Computed values

formula, symmetry, functional, result
hexagonal Zn₅Dy, "P6/mmm, no. 191", r²SCAN, SC gap with 4f magnetism ignored 0.050 meV; λ_L (no 4f moments) 44 nm; superconducting coherence length without 4f magnetic moments 2300 nm; phonon-enhanced Sommerfeld coefficient 5.8 mJ/(K² mol of formula units); N(E_F) for both spins 0.29 per eV per atom; unscreened plasma energy ħω_pl 5.3 eV
orthorhombic CoNdSi₂, "Cmcm, no. 63", r²SCAN, SC gap with 4f magnetism ignored 0.37 meV; superconducting gap spread without 4f moments 54 %; λ_L (no 4f moments) 57 nm; superconducting coherence length without 4f magnetic moments 190 nm; phonon-enhanced Sommerfeld coefficient 6.9 mJ/(K² mol of formula units); N(E_F) for both spins 0.46 per eV per atom